Simulation summary

Crystal  Symmetry  Method  Result
orthorhombic Y$_{2}$Pt$_{2}$Ga  Immm, orthorhombic  DFT (r2SCAN)  elastic constant (C44) 21.6 GPa; elastic constant (C55) 30.6 GPa; elastic constant (C66) 52.0 GPa
monoclinic Ca$_{2}$Zn$_{2}$Ga  C2/m, monoclinic  DFT (r2SCAN)  elastic constant (C44) 34.0 GPa; elastic constant (C55) 22.5 GPa; elastic constant (C66) 30.2 GPa; elastic constant (C15) 0.7 GPa; elastic constant (C25) 1.4 GPa; elastic constant (C35) 2.5 GPa
monoclinic Zn$_{2}$Ge$_{2}$As$_{3}$P  C2, monoclinic  DFT (r2SCAN)  elastic constant (C46) 0.4 GPa
hexagonal Ca$_{3}$NiAl$_{3}$Sn$_{2}$  P$\bar{6}$2m, hexagonal  DFT (r2SCAN)  elastic constant (C11) 107 GPa; elastic constant (C12) 34.7 GPa; elastic constant (C13) 38.5 GPa; elastic constant (C33) 111 GPa; elastic constant (C44) 58.7 GPa
orthorhombic Sc$_{6}$InGa$_{2}$  Immm, orthorhombic  DFT (r2SCAN)  elastic constant (C11) 126 GPa; elastic constant (C12) 40.8 GPa; elastic constant (C13) 45.2 GPa; elastic constant (C22) 124 GPa; elastic constant (C23) 48.4 GPa; elastic constant (C33) 129 GPa
monoclinic ZnIn$_{2}$Se$_{2}$S$_{2}$  C2, monoclinic  r²SCAN+rVV10 and r²SCAN  elastic constant (C11) 90.2 GPa; elastic constant (C12) 33.0 GPa; elastic constant (C13) 11.9 GPa; elastic constant (C22) 55.9 GPa; elastic constant (C23) 29.4 GPa; elastic constant (C33) 69.2 GPa
orthorhombic Tl$_{2}$PbCu(NO$_{2}$)$_{6}$  Fmmm, orthorhombic  DFT (r2SCAN)  elastic constant (C44) 8.9 GPa; elastic constant (C55) 8.0 GPa; elastic constant (C66) 12.2 GPa
C5H7N5O6  P-1  r²SCAN+rVV10  elastic constant (C44) 20.5 GPa; elastic constant (C55) 25.0 GPa; elastic constant (C66) 15.0 GPa; elastic constant (C14) -1.7 GPa; elastic constant (C15) 18.1 GPa; elastic constant (C16) 6.9 GPa